- Ag2CdSnSe4 (space group Pc): r²SCAN+rVV10 volume of the conventional unit cell (Z = 2) 441.1 Å³, volume per atom 27.57 Å³
- Cs2BaMnBr6 (space group P-3m1): PET-OMat-S (machine-learned potential) volume of the conventional unit cell 442.8 Å³, number of atoms in the cell 10